First-principles data

1. As1 Cl1 F3 Rb1 (P-1): HSE06 computed direct band gap 5.93 eV, computed band gap in the presence of spin-orbit coupling 5.82 eV
2. Ba4 In1 O8 Sb1 (Cmmm): r2SCAN electron mass parallel to the b-axis 0.42 m₀, electron m* (∥ a) 0.43 m₀, electron effective mass along c 0.43 m₀
3. ilmenite-type ZnMnO3: r2SCAN+rVV10 calculated density 5.80 g/cm^3, E_compound − E_competing phases 3 meV/atom, cohesive energy Ec 4.69 eV/atom
4. As1 Au3 S3 (R3c), CB electrons: HSE06+SOC 300 K Seebeck coefficient when doped to 1e+18 carriers per cubic centimeter -450 μV/K, 300 K Seebeck coefficient when doped to 1e+19 carriers per cubic centimeter -262 μV/K, 300 K Seebeck coefficient when doped to 1e+20 carriers per cubic centimeter -138 μV/K, 300 K Seebeck coefficient when doped to 1e+21 carriers per cubic centimeter -37 μV/K
5. Al7 P6 Sb1 (Cm): r2SCAN (remark: doubtful) conduction-band effective mass 0.33 m₀
6. Nb1 Rh2 Zn1 (I4/mmm): r2SCAN resistivity–mean free path product in the basal plane 39.09 10⁻¹⁶ Ω m², ρλ along the c-axis 5.833 10⁻¹⁶ Ω m²
7. Ge3 Pt5 Sr2 (Ibam): r2SCAN EFG tensor eigenvalue Vzz for Sr -2.92 ×10²¹ V/m², asymmetry parameter of the electric field gradient at Sr 0.64, magnitude of e²qQ/h at the Sr site 21.5 MHz, highest pure quadrupole resonance frequency of strontium 3.46 MHz
8. Pt5 Sb1 Zr1 (P4/mmm): r2SCAN incompressibility 192 GPa